Formula  Symmetry  Theory  Result
Sc4SnGeC2  P-6m2  r2SCAN  free-carrier plasma energy without interband screening 4.73 eV; smallest eigenvalue of the unscreened plasma frequency tensor 0.66 eV; lowest plasmon energy 13.09 eV; interband threshold energy E_ib 0.44 eV; −Re(ε)/Im(ε) at a wavelength of 633 nm 0.14; absorptance averaged over the solar spectrum in the opaque limit 47 %
V2FeSi  Ama2  the RPA on formation and cohesion (on r2SCAN's orbitals)  RPA formation energy -0.37 eV atom⁻¹